First-principles data

Calculations on magnesium indium telluride in I-4, No. 82 with r2SCAN+rVV10 yield a bulk modulus of 28 GPa.